Calculated properties

| Compound | Symmetry | System | Method | Result |
|---|---|---|---|---|
| indium monoselenide | Pnnm, no. 58 | temperature: 600, bands: hse06, carriers: electrons, doping: 19 | strained cells' levels (r2SCAN, without spin-orbit coupling) | conduction-band deformation potential 2.6 eV |
| TlCuMn2Cl8 | P-3, no. 147 | - | HSE | calculated Eg 0.77 eV |
| Zn2OF2 | Ibam, no. 72 | - | r²SCAN | E_hull 85 meV/atom; cohesive energy Ec 3.63 eV per atom; ρ 5.21 g/cc |
| ZrNiSi | Pnma, no. 62 | - | HSE06 + spin-orbit coupling | Seebeck coefficient S of the undoped material at 300 K -25 μV K⁻¹; Seebeck coefficient S of the undoped material at 600 K -35 μV K⁻¹; Seebeck coefficient S of the undoped material at 900 K -40 μV K⁻¹ |
| film of cubic Cu3TaSe4(110) on cubic Si(100), lattice match 3 | - | - | r2SCAN+rVV10 with HSE06 band edges | valence band offset (Cu3TaSe4 relative to Si) -0.790 eV; conduction band offset (Cu3TaSe4 relative to Si) 0.489 eV |
| LaB2O4Cl | P-1, no. 2 | - | r²SCAN | average on-site force constant of La 159 N/m; average on-site force constant of B 649 N/m; average on-site force constant of O 404 N/m; average on-site force constant of Cl 56 N/m |
| CsK2SbF6 | R3, no. 146 | - | r²SCAN | mean atoms-in-molecules (AIM) charge on Cs 0.92 e; mean atoms-in-molecules (AIM) charge on K 0.89 e; mean atoms-in-molecules (AIM) charge on Sb 2.20 e; mean atoms-in-molecules (AIM) charge on F -0.82 e |
| Ba2SrO3 | Immm, no. 71 | ordered, space group Immm | HSE | volume per atom 19.8 Å³ per atom |
| Pd2PoO4 | I4_1/a, no. 88 | - | r2SCAN shifted to the HSE06 gap + spin-orbit coupling | calculated absorption edge offset above Eg 0.00 eV; direct absorption edge (α = 10 μm⁻¹) 1.84 eV; direct absorption coefficient at 589 nm 14 per μm; theoretical maximum power conversion efficiency of a 0.5 μm thick solar cell from direct absorption 31.6 % |
| MgHfN2 | I41/amd | Al on Mg's site | r2SCAN with HSE06 band edges | (0/+) donor level above the valence band 1.78 eV; (0/+) donor level below the conduction band 0.00 eV |
| TaIr | Cmcm, no. 63 | - | PET-OMat-S (machine-learned potential) | lowest optical phonon frequency at Γ (imaginary shown as negative) 93.02 cm⁻¹ |
| Ag2BeSnTe4 | I-42m, no. 121 | - | r2SCAN+rVV10 | EFG asymmetry (Te) 0.51 |